Simulation summary

crystal	symmetry	functional	result
rock-salt lead selenide	Fm-3m, No. 225	GGA-PBE	cell volume (8 atoms) 239.9 Å³
aluminum oxyfluoride	P-3, No. 147	GGA-PBE	conventional cell volume 198.4 Å³; number of atoms in the cell 18; volume per atom 11.02 Å³
CuAgZnTiS4	I-4, No. 82	PET-OMAD-S (machine-learned potential)	conventional cell volume (Z = 2) 313.9 Å³; volume per atom 19.62 Å³
Cu2ZnGeTeSe3	Cm, No. 8	GGA-PBEsol	unit cell volume 363.2 Å³; number of atoms in the cell 16